Calculated properties

Q: What does r2SCAN and r2SCAN+rVV10 give for SrV2F12 [P-4m2]?
A: The largest electrons' part of the Pockels coefficient is 0.36 pm/V.